{"compound": "ZrZnGa2", "space_group": "#123", "method": "r²SCAN", "conventional cell volume (Z = 1) [Å³]": 66.08}
{"compound": "Sr2AgTlO4", "space_group": "P4/mmm", "method": "AM05", "unit cell volume (8 atoms) [Å³]": 153.4}
{"compound": "beta-Ga2O3", "space_group": "C2/m", "method": "GGA-PBE", "cell volume [Å³]": 219.4, "number of atoms in the cell": 20}
{"compound": "CsPbF3", "space_group": "P4mm", "method": "r2SCAN+rVV10", "volume of the conventional unit cell [Å³]": 109.4, "number of formula units Z": 1}
{"compound": "Cs2Sr4BiSbO10", "space_group": "#12", "method": "GGA-PBEsol", "unit cell volume (Z = 2) [Å³]": 609.0, "volume per atom [Å³]": 16.92}
{"compound": "Sc2PdRh", "space_group": "#123", "method": "PET-OMat-S (machine-learned potential)", "volume of the unit cell [Å³]": 280.9, "number of formula units Z": 4}
{"compound": "10H-silicon carbide", "space_group": "#156", "method": "Tersoff (force field)", "unit cell volume (20 atoms) [Å³]": 207.1}
{"compound": "CsCl-type thallium bromide", "space_group": "#221", "method": "r2SCANh", "unit cell volume [Å³]": 63.84, "number of formula units Z": 1}
{"compound": "Ga2AlP3", "space_group": "#156", "method": "DFT-LDA", "unit cell volume (Z = 1) [Å³]": 118.9}
{"compound": "RbMgZr2F11", "space_group": "Cm", "method": "r²SCAN", "conventional cell volume (Z = 2) [Å³]": 408.0}
{"compound": "C15H19AuClN3O", "space_group": "#2", "method": "r2SCAN+rVV10", "volume of the conventional unit cell (80 atoms) [Å³]": 732.8}
{"compound": "K2Hg3Sn2S8", "space_group": "#41", "method": "vdW-DF-cx", "conventional cell volume (Z = 4) [Å³]": 1627, "volume per atom [Å³]": 27.11}
{"compound": "KTcCuH9", "space_group": "#38", "method": "r²SCAN", "conventional cell volume (24 atoms) [Å³]": 223.2}
{"compound": "SrTl4", "space_group": "#87", "method": "GGA-PBEsol", "volume of the conventional unit cell (10 atoms) [Å³]": 292.4}
{"compound": "V4NiPd", "space_group": "#10", "method": "r²SCAN", "volume of the conventional unit cell (6 atoms) [Å³]": 77.52}
{"compound": "NiRhAs2Se6", "space_group": "#5", "method": "rev-vdW-DF2", "conventional cell volume [Å³]": 436.6, "number of formula units Z": 2}